Computed values

1. hexagonal ZrNb$_{2}$AlC$_{2}$ in P6$_{3}$/mmc: DFT (r2SCAN) volume of the conventional unit cell 169.3 Å³, number of formula units Z 2, volume per atom 14.11 Å³
2. rhombohedral SrAg$_{4}$As$_{2}$ in R$\bar{3}$m: DFT (r2SCAN) volume of the conventional unit cell (hexagonal axes) 440.8 Å³, number of formula units Z 3, volume per atom 20.99 Å³
3. orthorhombic Ti$_{3}$Nb$_{3}$Ge$_{4}$ in Amm2: BEEF-vdW cell volume (Z = 2) 330.0 Å³
4. monoclinic ZnP$_{2}$O$_{6}$ in C2/c: SevenNet-0+D3(BJ) (machine-learned potential) volume of the unit cell (Z = 4) 415.5 Å³
5. tetragonal TaRu$_{3}$Zn$_{2}$ in P4/mmm: r2SCAN+SOC cell volume V (Z = 1) 84.97 Å³
6. rhombohedral ZrV$_{2}$N$_{3}$ in R32: MACE-MPA-0 (machine-learned potential) volume of the unit cell (hexagonal axes) 353.1 Å³, number of atoms in the cell 36
7. orthorhombic SmTmO$_{3}$ in Pnma: r2SCAN+rVV10 unit cell volume (20 atoms) 278.4 Å³, volume per atom 13.92 Å³
8. cubic Ir$_{2}$FeAl in Fm$\bar{3}$m: DFT (r2SCAN) cell volume (16 atoms) 216.5 Å³, volume per atom 13.53 Å³
9. gamma-Fe: MACE-MPA-0 (machine-learned potential) (remark: not the ground state) cell volume V (4 atoms) 41.18 Å³, volume per atom 10.30 Å³
10. orthorhombic W$_{3}$MoS$_{8}$ in Imm2: PET-MAD-S 1.6+D3(BJ) (machine-learned potential) unit-cell volume 429.5 Å³, number of atoms in the cell 24
11. MgO in Fm-3m: r2SCAN+U cell volume V 74.32 Å³, number of formula units Z 4
12. cubic IrPd$_{3}$ in Pm$\bar{3}$m: hybrid DFT (HSE06) conventional cell volume (4 atoms) 58.32 Å³
13. Sr3Fe2O5 in Immm: DFT (r2SCAN) unit cell volume 289.0 Å³, number of formula units Z 2
14. LiZrRhSi in F-43m: WC volume of the unit cell (Z = 4) 230.9 Å³
15. CrB-type HfAl in Cmcm: DFT (r2SCAN) conventional cell volume 149.8 Å³, number of formula units Z 4
16. tetragonal V$_{5}$RhAl$_{2}$ in P$\bar{4}$m2: DFT-PBEsol unit-cell volume (Z = 1) 106.2 Å³